{"compound": "MgZnIn2", "space_group": "P4/mmm", "method": "r²SCAN", "interband ε2 at 3 eV": 5.2, "interband ε2 at 5 eV": 1.1}
{"compound": "In3GaO6", "space_group": "Cmc2_1", "system": "holes", "method": "r2SCAN + spin-orbit coupling", "remark": "The undoped crystal's own electrons and holes change the coefficient by 10 μV/K or more up to 10¹⁸ per cm³ at 900 K, and the second set's often at heavier doping and lower temperature too. Those values hang on the gap, and on giving electrons and holes the same relaxation time. r2SCAN usually makes a gap too narrow. HSE06 gives these bands a gap of 2.24 eV", "Seebeck coefficient (1e+18 cm⁻³ doping, 300 K) [μV K⁻¹]": 688, "Seebeck coefficient (1e+19 cm⁻³ doping, 300 K) [μV K⁻¹]": 489, "Seebeck coefficient (1e+20 cm⁻³ doping, 300 K) [μV K⁻¹]": 292, "Seebeck coefficient (1e+21 cm⁻³ doping, 300 K) [μV K⁻¹]": 95}
{"compound": "Pb2ZnWO6", "space_group": "Fm-3m", "method": "r²SCAN", "mean atomic volume [Å³/atom]": 12.8}
{"compound": "C13H15NO4Zn", "space_group": "P-1", "method": "r2SCAN+rVV10", "formation energy relative to the convex hull [meV per atom]": 136, "energy of cohesion [eV per atom]": 4.85, "calculated density [g/cm³]": 1.74}
{"compound": "BaLa2ZnTeSe4", "space_group": "I4/mcm", "method": "r2SCAN+rVV10", "shear modulus G [GPa]": 26, "Young's modulus [GPa]": 67}
{"compound": "Fr4BeBi2", "space_group": "R-3m", "method": "r2SCAN+rVV10", "per-atom electron population of the occupied Bi(6s) states": 1.7, "VBM-referenced center of mass of the occupied Bi 6s partial DOS [eV]": -9.64, "per-atom electron population of the occupied Bi(6p) states": 4.3, "VBM-referenced center of mass of the occupied Bi 6p partial DOS [eV]": -0.82}
{"compound": "SrCuSbOSe2", "space_group": "P2_1/m", "system": "tin at the antimony position (Sn_{Sb}), at the allowed chemical potentials that minimize its formation energy", "method": "r2SCAN with HSE06 band edges", "formation energy at the VBM for charge state 0 [eV]": 1.20, "formation energy at the VBM for charge state -1 [eV]": 1.25}
{"compound": "(011)-oriented Sr5Zr3F22 surface", "space_group": "P2_12_12", "system": "F termination above 2 F, F and F, from the bulk band edges", "method": "r²SCAN", "E_vac − E_CBM [eV]": 2.66}
{"compound": "beta-NaFeO2-type LiGaSe2", "system": "at a temperature of 300 K", "method": "r²SCAN", "lattice contribution to the thermal conductivity along a within one grain of size 100 nm [W/m-K]": 3.7, "intragranular κ_lat along the b axis (grain size 100 nm) [W/m-K]": 3.3, "lattice thermal conductivity κL of an individual 100 nm crystallite along the c axis [W/m-K]": 3.9}
{"compound": "SrAlSbO5", "space_group": "C2/c", "method": "r²SCAN", "electron band mass [m_e]": 0.44}
{"compound": "Zr5Si4", "space_group": "R-3m", "method": "PBEsol", "density of states within about 0.2 eV of the Fermi energy [states/eV per atom]": 0.345}
{"compound": "Ca5Mg4Ag", "space_group": "P4/mmm", "method": "r²SCAN", "partial DOS of Ca 3d states at EF per eV and Ca atom": 0.82, "partial DOS of Ag 4d states at EF per eV and Ag atom": 0.026}
{"compound": "NaSrInWO6", "space_group": "F-43m", "method": "HSE06", "mean atomic volume [Å³/atom]": 13.0}
{"compound": "K3Hg3(SO3)2Br5", "space_group": "Pnma", "method": "r²SCAN", "formation energy relative to the convex hull [meV per atom]": 59, "energy of cohesion [eV per atom]": 3.08, "calculated density [g/cm³]": 4.79, "ΔEf with SOC [eV per atom]": -1.313}
{"compound": "Pd8Cu2Au3", "space_group": "P2/m", "method": "r²SCAN", "minimum Cu–Cu interatomic distance [Å]": 2.39, "shortest Pd–Cu bond length [Å]": 2.53, "shortest Pd–Au bond length [Å]": 2.73, "minimum Au–Au interatomic distance [Å]": 2.80}
{"compound": "LaMg2Co", "space_group": "Cmcm", "method": "r²SCAN", "mean Co spin magnetic moment including the spin polarization it induces [μ_B]": 1.28}